Simulation summary

compound & symmetry & system & theory & lattice thermal conductivity within one 100 nm grain (a) [W/(m K)] & lattice thermal conductivity within one 100 nm grain (b) [W/(m K)] & lattice thermal conductivity within one 100 nm grain (c) [W/(m K)] \\
\hline
Mn(CO3)2 & P21/c & at 600 K & r2SCAN+U & 4.9 & 1.4 & 3.7 \\
FeSc(AsO$_{4}$)$_{2}$ & I$\bar{4}$m2, No. 119 & at a temperature of 600 K & r2SCAN+U & 2.0 & 2.0 & 2.2 \\
RuAsO$_{4}$ & I4$_{1}$md, No. 109 & at a temperature of 600 K & r2SCAN meta-GGA & 4.2 & 4.2 & 6.3 \\
EuAl$_{2}$Se$_{4}$ & Cccm, No. 66 & at a temperature of 600 K & r2SCAN+rVV10 & 1.6 & 0.78 & 0.70 \\
Ba$_{2}$WS$_{5}$ & I4mm, No. 107 & at a temperature of 300 K & r2SCAN+rVV10 & 0.86 & 0.86 & 0.71 \\
Sr$_{2}$ScGaO$_{5}$ & Ima2, No. 46 & at a temperature of 600 K & r2SCAN meta-GGA & 1.7 & 1.7 & 1.7 \\
CuSbO3F & P-1 & at 300 K & r2SCAN meta-GGA & 5.7 & 4.3 & 5.4 \\
ZnZrNb$_{2}$O$_{8}$ & P2, No. 3 & at a temperature of 300 K & r2SCAN meta-GGA & 2.8 & 1.7 & 3.6 \\